compound	space group	theory	result
Ni3In2Se2	R-3m, No. 166	DFT-r2SCAN	cell volume V (hexagonal axes) 359.9 Å³; number of formula units Z 3
NbPdZn2	P4mm, No. 99	DFT-r2SCAN	volume of the conventional unit cell (Z = 20) 1198 Å³
Zr2PdGa	Amm2, No. 38	DFT-r2SCAN	unit cell volume 152.9 Å³; number of formula units Z 2
Sr2HgF6	Immm	DFT-PBEsol	cell volume 276.0 Å³; number of atoms in the cell 18
MnNi6Be3Si2	P4/nmm, No. 129	revTPSS	volume of the unit cell 238.1 Å³; number of atoms in the cell 24
L12 ErPt3	-	rVV10	unit cell volume 71.20 Å³; number of formula units Z 1
CuVF4	P1, No. 1	r2SCAN+U	cell volume (Z = 12) 884.2 Å³; volume per atom 12.28 Å³
Pt5Pd4	Immm, No. 71	MACE-MPA-0 (machine-learned potential)	cell volume V 279.4 Å³; number of atoms in the cell 18
Mg2Ag5Ga3	C2/c, No. 15	DFT-r2SCAN	unit cell volume (40 atoms) 704.0 Å³
EuZn7V16O48	C2/m, No. 12	DFT-r2SCAN	volume of the conventional unit cell (144 atoms) 1621 Å³; volume per atom 11.26 Å³
WMoTe4	P-3m1	rev-vdW-DF2	cell volume 304.9 Å³; number of atoms in the cell 12; volume per atom 25.41 Å³
MoReS4	P-3m1, No. 164	DFT (LDA)	volume of the conventional unit cell (Z = 2) 198.2 Å³